LiVPd2 (P4/mmm)
functional: DFT-HSE06
lowest optical phonon at the zone centre (negative if imaginary): 94.64 cm⁻¹